Simulation summary

According to PBEsol, Ge4SSe2Te (R3m) (remark: doubtful: it relaxed to a cell whose proportions differ from the given one's by over 8%) has a volume of the conventional unit cell (hexagonal axes, 24 atoms) of 533.3 Å³.

According to LDA, SrBi2Nb2O9 (Cmc21) has a cell volume (56 atoms) of 738.6 Å³.

According to r2SCAN, Y4GaSn (No. 15) has a cell volume of 685.4 Å³, a number of atoms in the cell of 24 and a volume per atom of 28.56 Å³.

At the r2SCAN level, MoV2TaC4 (R3m) shows a unit cell volume (hexagonal axes, 24 atoms) of 236.8 Å³.

According to r2SCAN, Y2AlSi2 (No. 12) has a unit cell volume of 203.7 Å³ and a number of formula units Z of 2.

According to r2SCAN, HfGeO4 (No. 65) has a unit cell volume of 131.4 Å³ and a number of formula units Z of 2.

At the PBE level, B1 ScSb shows a unit-cell volume of 205.3 Å³ and a number of atoms in the cell of 8.

According to SOGGA, CsCdBr3 (P63/mmc) has a unit-cell volume of 334.3 Å³ and a number of atoms in the cell of 10.

According to r²SCAN+rVV10, CuNb4Se8 (No. 12) has a volume of the conventional unit cell (Z = 2) of 533.3 Å³ and a volume per atom of 20.51 Å³.

According to PBEsol, LaTi2ScO6 (No. 8) has a cell volume of 239.0 Å³ and a number of formula units Z of 2.

At the r²SCAN+rVV10 level, Y3CoO6 (Cmc21) shows a cell volume (40 atoms) of 524.4 Å³ and a volume per atom of 13.11 Å³.

According to MACE-MPA-0 (machine-learned potential), epsilon-Au3In has a cell volume of 152.0 Å³ and a number of atoms in the cell of 8.

At the r²SCAN+rVV10 level, CeRhAs (Pnma) shows a cell volume of 238.2 Å³ and a number of atoms in the cell of 12.

According to r2SCAN, K2SeCl2Br4 (No. 87) has a volume of the unit cell of 548.7 Å³, a number of formula units Z of 2 and a volume per atom of 30.48 Å³.

At the PET-MAD-S 1.6 (machine-learned potential) level, InGa2Sb3 (No. 44) shows a unit-cell volume (12 atoms) of 370.2 Å³.

At the r²SCAN+U level, Tl2MoF6 (No. 139) shows a unit-cell volume of 323.5 Å³ and a number of atoms in the cell of 18.